Calculated properties

## La3Mg2As2S2 (R-3m, no. 166)
r2SCAN+rVV10 results
mass per unit volume: 5.13 g/cm3
decomposition energy ΔE_d (compound minus competing phases): 47 meV/atom
energy of cohesion: 4.89 eV atom⁻¹
D(E_F): 0.45 per eV per atom

## Al2B5 (Cmcm, no. 63)
DFT (r2SCAN) results
mass per unit volume: 2.92 g/cm3
decomposition energy ΔE_d (compound minus competing phases): 26 meV/atom
energy of cohesion: 5.48 eV atom⁻¹
D(E_F): 0.15 per eV per atom

## Ti2IrAl3 (P63/mmc, no. 194)
DFT (r2SCAN) results
mass per unit volume: 6.59 g/cm3
decomposition energy ΔE_d (compound minus competing phases): 56 meV/atom
energy of cohesion: 5.26 eV atom⁻¹
D(E_F): 0.51 per eV per atom

## amorphous In66Sn34 oxide
r2SCAN+rVV10 results
remark: a learned potential made the glass
mass density ρ_m: 6.731 g/cm3
E: 107.515 GPa
average coordination number of the cations: 5.683
average nearest-neighbor bond length: 2.126 Å
formation energy: -1.775 eV atom⁻¹

## NbCo4Mo (C2/m, no. 12)
DFT (r2SCAN) results
mass per unit volume: 9.215 g/cm3
mean nearest-neighbor separation: 2.542 Å
cell length a: 8.319 Å
b: 3.693 Å
c: 5.243 Å
conventional unit-cell parameter β: 108.2 °

## HfSbPS6 (P21, no. 4)
r2SCAN+rVV10 results
mass per unit volume: 3.86 g/cm3
decomposition energy ΔE_d (compound minus competing phases): 27 meV/atom
energy of cohesion: 4.29 eV atom⁻¹

## C28H26Ge2 (P-1, no. 2)
HSE06+D3 results
mass per unit volume: 1.397 g/cm3
mean nearest-neighbor separation: 1.180 Å
cell length a: 5.995 Å
b: 6.801 Å
c: 16.55 Å
mean Ge-site bond distance (CN = 4): 1.933 Å

## BaWCu2 (P-3m1)
DFT (r2SCAN) results
mass per unit volume: 7.79 g/cm3
decomposition energy ΔE_d (compound minus competing phases): 67 meV/atom
energy of cohesion: 4.41 eV atom⁻¹
D(E_F): 0.52 per eV per atom

## Zn2ScTi2TaO10 (Pmmn, no. 59)
DFT (r2SCAN) results
mass per unit volume: 5.26 g/cm3
energy of cohesion: 6.22 eV atom⁻¹

## non-crystalline Si24.5Mg13.2O62.3
r2SCAN+rVV10 results
remark: a learned potential made the glass
dens.: 2.58 g/cm3

## Hf4TaCuSn3 (P-31m, no. 162)
DFT (r2SCAN) results
mass per unit volume: 12.27 g/cm3
decomposition energy ΔE_d (compound minus competing phases): 4 meV/atom
energy of cohesion: 5.61 eV atom⁻¹
D(E_F): 0.70 per eV per atom

## BaCu2Se2 (I4/mmm)
DFT (r2SCAN) results
mass per unit volume: 6.52 g/cm3
decomposition energy ΔE_d (compound minus competing phases): 28 meV/atom
energy of cohesion: 4.00 eV atom⁻¹